Calculated properties

At the GGA-PBEsol level, LaAuSe2 (P2/c, #13) shows a volume of the unit cell (Z = 2) of 212.6 Å³.

According to GGA-PBEsol, cubic antiperovskite Sr3NBi has a cell volume V (5 atoms) of 138.9 Å³ and a volume per atom of 27.79 Å³.

At the MACE-MPA-0 (machine-learned potential) level, L21 AuAgZn2 shows a cell volume (16 atoms) of 257.1 Å³ and a volume per atom of 16.07 Å³.

According to PET-OMat-S (machine-learned potential), ordered Mg0.5Cd0.5S (P4/mmm, #123) has a cell volume of 78.09 Å³ and a number of atoms in the cell of 4.

At the r2SCAN+U level, FePtO3 (R-3, #148) shows a conventional cell volume (hexagonal axes) of 333.0 Å³ and a number of atoms in the cell of 30.

At the r²SCAN level, Ca6Pt3Ge5P10 (P-1, #2) shows a conventional cell volume of 1013 Å³, a number of formula units Z of 2 and a volume per atom of 21.10 Å³.

According to PET-OMat-S (machine-learned potential), Ta2Au (Fmmm) has a unit cell volume (Z = 4) of 215.1 Å³.

According to r²SCAN, Ca2LaYGa4Si4 (C2/m, #12) has a unit cell volume (24 atoms) of 516.2 Å³.

At the r²SCAN level, α-KErW2O8 shows a unit-cell volume of 621.1 Å³, a number of atoms in the cell of 48 and a volume per atom of 12.94 Å³.

At the r²SCAN level, Ta7Mo (P4/mmm, #123) shows a cell volume V of 141.9 Å³ and a number of atoms in the cell of 8.

According to GGA-PBEsol, GdCoGe3 (I4mm, #107) has a cell volume V (10 atoms) of 172.6 Å³.

According to r²SCAN, V4CrNi (P4/mmm) has a cell volume (6 atoms) of 75.42 Å³.

According to GGA-PBEsol, ScGaO3 (Cm) has a unit-cell volume of 223.7 Å³ and a number of formula units Z of 4.

At the r²SCAN level, Li4ScOsO6 (C2/m, #12) shows a unit cell volume (24 atoms) of 219.8 Å³ and a volume per atom of 9.160 Å³.

According to PET-MAD-S 1.6 (machine-learned potential), GeBi2S2Te2 (I-4m2, #119) has a conventional cell volume of 419.8 Å³ and a number of formula units Z of 2.

At the LDA level, YTlGe (Cmcm, #63) shows a volume of the unit cell (Z = 4) of 271.8 Å³.